Compound & Symmetry & System & measured & Functional & Remark & Result \\
\hline
SnPtS2Se2 & - & ultrathin sheet & - & HSE06 & doubtful & electron affinity 4.31 eV \\
BaCaCuZn4Ge3 & P-4m2 & -3% biaxial strain in the (001) plane & - & PET-OMat-S (machine-learned potential) & - & energy relative to the unstrained cell 7.816 meV/atom; mean in-plane stress, positive in tension -2.256 GPa \\
Ba2Ag2Zn3 & C2/m & - & - & r2SCAN & - & electrons per atom (filled shells, Ba 5p) 6.0; band centre from the Fermi level (filled shells, Ba 5p) -14.19 eV; electrons per atom (filled shells, Ag 4d) 9.9; band centre from the Fermi level (filled shells, Ag 4d) -5.01 eV; electrons per atom (filled shells, Zn 3d) 10; band centre from the Fermi level (filled shells, Zn 3d) -7.46 eV \\
CaB4O7 & Pmn21 & at 300 K & - & r2SCAN & - & median free path (heat carriers) 12 nm; median speed (heat carriers) 3.8 km/s; median lifetime (heat carriers) 3.7 ps \\
In2Ga2P3As & No. 156 & - & - & HSE06 & - & volume 23.7 Å³/atom \\
Cu3MnTe2S2 & No. 35 & - & - & r2SCAN & - & sizes of spin moments (with spin-orbit coupling, Mn) 2.98 μB; net spin moment (with spin-orbit coupling) 2.09 μB per formula unit \\
clinoenstatite (MgSiO3) & - & Mg_Si, Wyckoff site 4e at 0.05, 0.16, 0.82, growth conditions giving the lowest defect formation energy & - & r²SCAN with HSE06 band edges & - & formation energy with Fermi level in mid gap 2.04 eV \\
RuSb2O6 & P42/mnm & - & - & r2SCAN & - & sizes of spin moments (with spin-orbit coupling, Ru) 0.16 μB; net spin moment (with spin-orbit coupling) 0.23 μB per formula unit \\
chalcopyrite Ga0.5Al0.5N & - & Mg_Al & - & HSE06 & further charges may be stable & transition level above valence band (0/-1) 0.55 eV; transition level below conduction band (0/-1) 3.68 eV \\
lacunar spinel AlV4S8 & No. 216 & - & - & r2SCAN & - & bulk over shear modulus 1.66; longitudinal sound speed 6.44 km/s; transverse sound speed 3.73 km/s; mean sound speed 4.14 km/s; Debye temperature 474 K; minimum lattice thermal conductivity 1.1 W/(m K) \\
ilmenite CdSnO3 & - & - & band gap 3.07 eV (ilmenite) & evGW0 & - & calculated band gap 3.26 eV \\
Cs2Y2PaSe6 & No. 12 & for T = 300 K & - & r²SCAN+rVV10 & - & frequency below which heat is carried in 100 nm grains (50%) 44 cm-1; frequency below which heat is carried in 100 nm grains (90%) 164 cm-1 \\
diamond-cubic Ge & No. 227 & N_Ge-Al_Ge complex & - & r2SCAN & - & lowest energy found relative to the nearest pair (charge 0, 4.01 Å apart) 1.00 eV; lowest energy found relative to the nearest pair (charge 0, 4.71 Å apart) 1.13 eV; lowest energy found relative to the nearest pair (charge 0, 5.68 Å apart) 1.11 eV \\
Ba2CdB6O12 & R-3 & - & - & r2SCAN & - & bulk modulus 63 GPa \\
Sc3As2Te & P63/mmc & - & - & PET-OMat-S (machine-learned potential) & - & lowest optical phonon at the zone centre (negative if imaginary) 56.82 cm⁻¹ \\
MnIr4 & No. 87 & (121) slab, MnIr4-terminated, with MnIr4 beneath & - & r2SCAN & - & moment within spheres of topmost atoms (Mn) 4.00 μB \\
GaBNSb & No. 35 & - & - & rVV10 & - & density of states within about 0.2 eV of the Fermi level 0.253 states/eV per atom; mean Fermi velocity 6.127 10⁵ m/s \\
MgCdGe2P4 & No. 82 & Va_Ge^{0}, 2b site (0, 0, 0.5), under Ge-rich conditions & - & r2SCAN & ends as P on Ge's site beside a vacancy of P & change of net moment 0.0 μB \\
HfZrTiTeS5 & P1 & - & - & rVV10 & - & lowest optical phonon at the zone centre (negative if imaginary) 56.87 cm⁻¹ \\
Cd3InS4 & No. 121 & - & - & PBEsol & - & volume 25.8 Å³/atom \\
GdRuO4 & P-1 & - & - & r2SCAN & - & bulk over shear modulus 2.40; longitudinal sound speed 5.94 km/s; transverse sound speed 3.07 km/s; mean sound speed 3.44 km/s; Debye temperature 444 K; minimum lattice thermal conductivity 1.3 W/(m K) \\
Ta2Ru5Ge & No. 55 & - & - & r2SCAN & - & plasma frequency 3.17 eV; rms Fermi velocity 3.31 ×10⁵ m/s; resistivity times mean free path 17.3 ×10⁻¹⁶ Ω m²; lowest plasma frequency 2.41 eV; highest plasma frequency 3.74 eV; resistivity times mean free path along best axis 11.4 ×10⁻¹⁶ Ω m² \\
ZrNb5C4 & No. 12 & - & - & r2SCAN & - & mean Bader basin volume (Zr) 10.7 Å³; mean Bader basin volume (Nb) 15.3 Å³; mean Bader basin volume (C) 12.0 Å³ \\
ScTi2Pt3 & No. 10 & - & - & r2SCAN & - & field gradient Vzz (Sc) -1.50 ×10²¹ V/m²; field gradient's asymmetry (Sc) 0.21; quadrupole coupling size (Sc) 7.99 MHz; highest NQR line (Sc) 1.70 MHz \\